Formula	Symmetry	Case	Functional	Four-phonon contribution to the total scattering rate of heat-carrying phonons at 300 K (BTE, r2SCAN+U) [%]	Phonon mean free path at 50% cumulative lattice thermal conductivity at 300 K (BTE, r2SCAN+U) [nm]
NiPtCr2O6	R3, no. 146	temperature: 300	r2SCAN+U	2.7	171.6